Simulation summary

Within DFT (PBE), Tm6Fe6P17 (I-43m, #217) is found to have a cell volume V of 973.2 Å³, a number of atoms in the cell of 58 and a volume per atom of 16.78 Å³.